{"formula": "Be1 Cs2 O2", "sg": "I4/mmm", "xc": "r2SCAN", "net moment [μB/atom]": 0.00}
{"formula": "RbKLiAlF6", "sg": "R-3m", "xc": "HSE06", "calculated least direct gap [eV]": 9.85, "calculated band gap with spin-orbit coupling [eV]": 9.85}
{"formula": "Al1 Si1 Te1", "sg": "R-3m", "xc": "r2SCAN", "energy of formation [eV/atom]": -0.31}
{"formula": "Ga7 Te10", "sg": "R32", "case": "Ge-for-Te substitution (Ge_Te) (site 1 of 5), sublattice concentration 1/20", "xc": "HSE06", "calculated widest gap near the Fermi level [eV]": 0.930, "calculated gap between filled and empty levels [eV]": 0.548}
{"formula": "Ag1 Al1 S4 Si1", "sg": "I-4", "xc": "HSE06", "calculated least direct gap [eV]": 4.30, "calculated band gap with spin-orbit coupling [eV]": 3.99, "density [g/cm³]": 3.09, "energy above competing phases [meV/atom]": 20}
{"formula": "Eu1 F6 K1 Rb2", "sg": "P21/c", "xc": "r2SCAN", "energy above hull [meV/atom]": 21, "cohesive energy [eV/atom]": 4.34, "density [g/cm³]": 3.90}
{"formula": "Br3 La1 N1 Tb1", "sg": "C2/m", "xc": "r²SCAN+rVV10", "nearest neighbours (Tb–N) [Å]": 2.24, "nearest neighbours (La–N) [Å]": 2.44, "nearest neighbours (Tb–Br) [Å]": 2.92, "nearest neighbours (La–Br) [Å]": 3.03}
{"formula": "CNAS (Ca3Al3NbSi2O14)", "case": "B-for-Si substitution (B_Si)", "xc": "r²SCAN with HSE06 band edges", "unpaired electrons (charge +2)": 1, "unpaired electrons (charge +1)": 0.00, "unpaired electrons (charge 0)": 1, "unpaired electrons (charge -1)": 0.00}
{"formula": "Ga2 Hf1 Ir1", "sg": "Cmcm", "xc": "r2SCAN", "reflectance (450 nm) [%]": 47, "reflectance (550 nm) [%]": 50, "reflectance (633 nm) [%]": 56, "reflectance (650 nm) [%]": 57}
{"formula": "rhombohedral graphite (C)", "sg": "R-3m", "case": "+0.75% uniaxial strain along [11-20]", "measured": "unstrained C (phase not stated): band gap 5.4 eV", "xc": "r2SCAN", "calculated band gap [eV]": 0.00}
{"formula": "amorphous Ge25Se75", "xc": "r²SCAN with HSE06's shift", "remark": "a learned potential made the glass; this method failed a lab check: Tauc gap, between like materials", "calculated Tauc gap [eV]": 1.698}
{"formula": "chalcopyrite CdSnAs2", "xc": "r²SCAN + spin-orbit coupling", "remark": "The undoped crystal's own electrons and holes change the coefficient by 10 μV/K or more up to 10¹⁹ per cm³ at 300 K, up to 10¹⁹ at 600 K and up to 10²⁰ at 900 K, and the second set's often at heavier doping and lower temperature too. Those values, of which some even have their sign reversed, hang on the gap, and on giving electrons and holes the same relaxation time. r2SCAN usually makes a gap too narrow. HSE06 gives these bands a gap of 0.25 eV", "undoped Seebeck coefficient (300 K) [μV/K]": -77, "undoped Seebeck coefficient (600 K) [μV/K]": -64, "undoped Seebeck coefficient (900 K) [μV/K]": -54}